## layered perovskite Ca3Ti2O7(100)/tetragonal TmOI(001) interface
r2SCAN+rVV10 results
W_sep: 0.33 J/m²
minimum distance across the interface d_min: 3.44 angstrom
interface dipole potential step ΔV: 0.19 eV

## monoclinic Y2Si2O7(110)/rhombohedral CaPtF6(10-11) interface
r2SCAN+rVV10 results
W_sep: 0.997 J/m²
minimum distance across the interface d_min: 2.25 angstrom
interface dipole potential step ΔV: 0.524 eV

## face-centered cubic Pt(111)/monoclinic HgCdO2(11-1) interface
r2SCAN+rVV10 results
remark: this method failed a lab check: work of separation
W_sep: 1.57 J/m²

## monoclinic SrSiO3(10-1)/cubic ZrO2(111) interface
r2SCAN+rVV10 results
W_sep: 0.915 J/m²
minimum distance across the interface d_min: 2.11 angstrom
interface dipole potential step ΔV: -1.04 eV

## cubic NaBr(110)/tetragonal AgYTe2(100) interface
r2SCAN+rVV10 results
W_sep: 0.416 J/m²
minimum distance across the interface d_min: 2.77 angstrom
interface dipole potential step ΔV: -2.17 eV

## rhombohedral Al2O3(0001)/triclinic In4Sn3O12(001) interface
r2SCAN+rVV10 results
W_sep: 1.90 J/m²
minimum distance across the interface d_min: 1.77 angstrom
interface dipole potential step ΔV: 0.466 eV

## orthorhombic Sr2Si(100)/hexagonal ZnO(10-10) interface
r2SCAN+rVV10 results
W_sep: 1.64 J/m²
minimum distance across the interface d_min: 2.38 angstrom
interface dipole potential step ΔV: -1.96 eV

## Fm-3m Al(111) on I4/mmm TaNi2(110), fit 4
r2SCAN+rVV10 results
W_sep: 3.64 J/m²
minimum distance across the interface d_min: 2.31 angstrom
work function of Al minus that of TaNi2: -0.669 eV

## rhombohedral GeTe(11-20)/tetragonal Bi2O2Se(103) interface
r2SCAN+rVV10 results
W_sep: 0.559 J/m²
minimum distance across the interface d_min: 1.92 angstrom

## P63/mmc Ti(10-10) on R-3c ScBO3(10-14)
r2SCAN+rVV10 results
remark: this method failed a lab check: work of separation
W_sep: 1.88 J/m²

## I41/amd Sn(101) on I4/mmm In(101)
r2SCAN+rVV10 results
W_sep: 1.06 J/m²
minimum distance across the interface d_min: 2.94 angstrom
work function of Sn minus that of In: 0.43 eV

## fcc Ni(111)/hexagonal InGaO3(0001) interface
r2SCAN+rVV10 results
remark: this method failed a lab check: work of separation
W_sep: 1.30 J/m²

## cubic Li2Te(111)/cubic InP(110) interface
r2SCAN+rVV10 results
W_sep: 0.456 J/m²
minimum distance across the interface d_min: 2.41 angstrom
interface dipole potential step ΔV: -1.08 eV

## I4/mmm Ba4As2O(101) on 4H SiC(10-10), fit 2
r2SCAN+rVV10 results
W_sep: 1.37 J/m²
minimum distance across the interface d_min: 2.05 angstrom
interface dipole potential step ΔV: -3.10 eV

## face-centered cubic Rh(111)/triclinic In4Sn3O12(001) interface
r2SCAN+rVV10 results
remark: this method failed a lab check: work of separation
W_sep: 2.04 J/m²

## Cmce Ga(100) on R-3m Bi(0001)
r2SCAN+rVV10 results
W_sep: 0.64 J/m²
minimum distance across the interface d_min: 3.12 angstrom
work function of Ga minus that of Bi: 0.43 eV